DFT results

tetragonal FeCs2Cl4 (I4/mmm) by SevenNet-l3i5 (machine-learned potential) => unit-cell volume (Z = 2) 447.5 Å³